tetragonal AlGaZn2Ba (No. 119)
functional: r2SCAN
energy above the ground-state hull: 51 meV atom⁻¹
E_coh per atom: 2.60 eV per atom
DOS at the Fermi level: 0.40 per eV per atom
γ_bare: 4.75 mJ/(mol K²)
ρ: 5.49 g/cm3

monoclinic InAu6Cu5 (No. 10)
functional: r2SCAN
energy above the ground-state hull: 27 meV atom⁻¹
E_coh per atom: 3.60 eV per atom
DOS at the Fermi level: 0.29 per eV per atom
γ_bare: 8.2 mJ/(mol K²)
ρ: 14.57 g/cm3
energy of formation including the spin-orbit interaction: -0.075 eV per atom

Sc2NbSi2 (P4/mbm)
functional: r2SCAN
energy above the ground-state hull: 105 meV atom⁻¹
E_coh per atom: 5.48 eV per atom
DOS at the Fermi level: 0.35 per eV per atom
γ_bare: 4.20 mJ/(mol K²)
ρ: 4.38 g/cm3

Ra4GdMn3O12 (R-3m)
functional: r2SCAN+U
energy above the ground-state hull: 6 meV atom⁻¹
DOS at the Fermi level: 0.51 per eV per atom
γ_bare: 24.0 mJ/(mol K²)
ρ: 8.07 g/cm3
energy of formation including the spin-orbit interaction: -2.628 eV per atom

hexagonal SnSc4C2As (No. 187)
functional: r2SCAN
energy above the ground-state hull: 73 meV atom⁻¹
E_coh per atom: 5.57 eV per atom
DOS at the Fermi level: 0.20 per eV per atom
γ_bare: 3.76 mJ/(mol K²)
ρ: 4.77 g/cm3
energy of formation including the spin-orbit interaction: -0.887 eV per atom

trigonal PaHg2F6 (No. 162)
functional: r2SCAN
energy above the ground-state hull: 38 meV atom⁻¹
E_coh per atom: 4.35 eV per atom
DOS at the Fermi level: 0.07 per eV per atom
γ_bare: 1.53 mJ/(mol K²)
ρ: 7.70 g/cm3
energy of formation including the spin-orbit interaction: -2.959 eV per atom

tetragonal Al2Mg6Sr (No. 123)
functional: r2SCAN
energy above the ground-state hull: 21 meV atom⁻¹
E_coh per atom: 2.22 eV per atom
DOS at the Fermi level: 0.35 per eV per atom
γ_bare: 7.38 mJ/(mol K²)
ρ: 2.18 g/cm3

FePt5 (Cmmm)
functional: r2SCAN
energy above the ground-state hull: 0.0 meV atom⁻¹
E_coh per atom: 5.73 eV per atom
DOS at the Fermi level: 0.71 per eV per atom
γ_bare: 10.08 mJ/(mol K²)
ρ: 19.16 g/cm3
energy of formation including the spin-orbit interaction: -0.206 eV per atom

tetragonal PdNiHf (No. 107)
functional: r2SCAN
energy above the ground-state hull: 100 meV atom⁻¹
E_coh per atom: 5.61 eV per atom
DOS at the Fermi level: 0.68 per eV per atom
γ_bare: 4.80 mJ/(mol K²)
ρ: 12.36 g/cm3
energy of formation including the spin-orbit interaction: -0.575 eV per atom

orthorhombic GaTb (No. 63)
functional: r2SCAN
energy above the ground-state hull: 0.0 meV atom⁻¹
DOS at the Fermi level: 0.57 per eV per atom
γ_bare: 2.70 mJ/(mol K²)
ρ: 7.90 g/cm3
μ_net without 4f moments: 0.25 μB per formula unit

Pd7Cu4Ga (P-3m1)
functional: r2SCAN
energy above the ground-state hull: 41 meV atom⁻¹
E_coh per atom: 4.15 eV per atom
DOS at the Fermi level: 0.37 per eV per atom
γ_bare: 10.4 mJ/(mol K²)
ρ: 10.78 g/cm3

cubic ZnAu2Ni (No. 225)
functional: r2SCAN
energy above the ground-state hull: 55 meV atom⁻¹
E_coh per atom: 3.33 eV per atom
DOS at the Fermi level: 0.44 per eV per atom
γ_bare: 4.12 mJ/(mol K²)
ρ: 14.69 g/cm3
energy of formation including the spin-orbit interaction: -0.101 eV per atom

tetragonal Ga3Pt4Sr2Si (No. 115)
functional: r2SCAN
energy above the ground-state hull: 23 meV atom⁻¹
E_coh per atom: 4.88 eV per atom
DOS at the Fermi level: 0.52 per eV per atom
γ_bare: 12.3 mJ/(mol K²)
ρ: 10.2 g/cm3
energy of formation including the spin-orbit interaction: -0.908 eV per atom

LaNiRh4Sn2 (R-3m)
functional: r2SCAN
energy above the ground-state hull: 64 meV atom⁻¹
E_coh per atom: 5.12 eV per atom
DOS at the Fermi level: 0.65 per eV per atom
γ_bare: 12.16 mJ/(mol K²)
ρ: 9.86 g/cm3
energy of formation including the spin-orbit interaction: -0.506 eV per atom

rhombohedral VTa12 (No. 166)
functional: r2SCAN
energy above the ground-state hull: 101 meV atom⁻¹
E_coh per atom: 7.63 eV per atom
DOS at the Fermi level: 0.75 per eV per atom
γ_bare: 23.0 mJ/(mol K²)
ρ: 15.63 g/cm3
energy of formation including the spin-orbit interaction: 0.072 eV per atom

tetragonal Rh12Mn3Cr (No. 123)
functional: r2SCAN
energy above the ground-state hull: 8 meV atom⁻¹
E_coh per atom: 5.10 eV per atom
DOS at the Fermi level: 0.97 per eV per atom
γ_bare: 36.6 mJ/(mol K²)
ρ: 11.02 g/cm3

orthorhombic IrRu2Fe (No. 62)
functional: r2SCAN
energy above the ground-state hull: 118 meV atom⁻¹
E_coh per atom: 6.08 eV per atom
DOS at the Fermi level: 0.87 per eV per atom
γ_bare: 8.24 mJ/(mol K²)
ρ: 14.06 g/cm3
energy of formation including the spin-orbit interaction: 0.012 eV per atom

TaRuPdPt (Pmmm)
functional: r2SCAN
energy above the ground-state hull: 55 meV atom⁻¹
E_coh per atom: 6.51 eV per atom
DOS at the Fermi level: 0.67 per eV per atom
γ_bare: 6.32 mJ/(mol K²)
ρ: 16.15 g/cm3
energy of formation including the spin-orbit interaction: -0.503 eV per atom

hexagonal Sc2AsTe (No. 194)
functional: r2SCAN
energy above the ground-state hull: 0.0 meV atom⁻¹
E_coh per atom: 4.85 eV per atom
DOS at the Fermi level: 0.54 per eV per atom
γ_bare: 5.12 mJ/(mol K²)
ρ: 5.32 g/cm3
energy of formation including the spin-orbit interaction: -1.543 eV per atom

tetragonal Cu3BaSi (No. 129)
functional: r2SCAN
energy above the ground-state hull: 97 meV atom⁻¹
E_coh per atom: 3.82 eV per atom
DOS at the Fermi level: 0.43 per eV per atom
γ_bare: 5.10 mJ/(mol K²)
ρ: 6.22 g/cm3

NaCuMnCl6 (P312)
functional: r2SCAN+U
energy above the ground-state hull: 38 meV atom⁻¹
DOS at the Fermi level: 0.30 per eV per atom
γ_bare: 6.39 mJ/(mol K²)
ρ: 2.82 g/cm3

cubic ZrSc6Se8 (No. 225)
functional: r2SCAN
energy above the ground-state hull: 47 meV atom⁻¹
E_coh per atom: 5.17 eV per atom
DOS at the Fermi level: 0.55 per eV per atom
γ_bare: 19.5 mJ/(mol K²)
ρ: 5.15 g/cm3

triclinic CuAg5F6 (No. 2)
functional: r2SCAN
energy above the ground-state hull: 70 meV atom⁻¹
E_coh per atom: 3.15 eV per atom
DOS at the Fermi level: 0.20 per eV per atom
γ_bare: 5.6 mJ/(mol K²)
ρ: 7.14 g/cm3

hexagonal Ir3Mn (No. 194)
functional: r2SCAN
energy above the ground-state hull: 54 meV atom⁻¹
E_coh per atom: 6.35 eV per atom
DOS at the Fermi level: 0.95 per eV per atom
γ_bare: 8.96 mJ/(mol K²)
ρ: 18.88 g/cm3
energy of formation including the spin-orbit interaction: -0.205 eV per atom

LaNi2ZnAl4 (Immm)
functional: r2SCAN
energy above the ground-state hull: 34 meV atom⁻¹
E_coh per atom: 4.21 eV per atom
DOS at the Fermi level: 0.36 per eV per atom
γ_bare: 6.72 mJ/(mol K²)
ρ: 5.29 g/cm3

cubic GaCuPtIr (No. 216)
functional: r2SCAN
energy above the ground-state hull: 53 meV atom⁻¹
E_coh per atom: 5.22 eV per atom
DOS at the Fermi level: 0.33 per eV per atom
γ_bare: 3.08 mJ/(mol K²)
ρ: 15.93 g/cm3
energy of formation including the spin-orbit interaction: -0.309 eV per atom

hexagonal RhMnP (No. 189)
functional: r2SCAN
energy above the ground-state hull: 7 meV atom⁻¹
E_coh per atom: 4.76 eV per atom
DOS at the Fermi level: 0.27 per eV per atom
γ_bare: 1.92 mJ/(mol K²)
ρ: 7.78 g/cm3

BaRhGe2 (Cmcm)
functional: r2SCAN
energy above the ground-state hull: 114 meV atom⁻¹
E_coh per atom: 4.45 eV per atom
DOS at the Fermi level: 0.51 per eV per atom
γ_bare: 4.76 mJ/(mol K²)
ρ: 7.01 g/cm3

orthorhombic AlRu3Ti4 (No. 47)
functional: r2SCAN
energy above the ground-state hull: 41 meV atom⁻¹
E_coh per atom: 5.85 eV per atom
DOS at the Fermi level: 0.40 per eV per atom
γ_bare: 7.60 mJ/(mol K²)
ρ: 7.35 g/cm3

ScNiC2 (P4/nmm)
functional: r2SCAN
energy above the ground-state hull: 19 meV atom⁻¹
E_coh per atom: 6.35 eV per atom
DOS at the Fermi level: 0.42 per eV per atom
γ_bare: 3.92 mJ/(mol K²)
ρ: 5.22 g/cm3

tetragonal Au2NaO4 (No. 88)
functional: r2SCAN
energy above the ground-state hull: 45 meV atom⁻¹
E_coh per atom: 3.28 eV per atom
DOS at the Fermi level: 0.34 per eV per atom
γ_bare: 5.67 mJ/(mol K²)
ρ: 8.35 g/cm3
energy of formation including the spin-orbit interaction: -0.559 eV per atom

orthorhombic Cu4Ca4Si3 (No. 63)
functional: r2SCAN
energy above the ground-state hull: 4 meV atom⁻¹
E_coh per atom: 3.84 eV per atom
DOS at the Fermi level: 0.33 per eV per atom
γ_bare: 8.5 mJ/(mol K²)
ρ: 3.83 g/cm3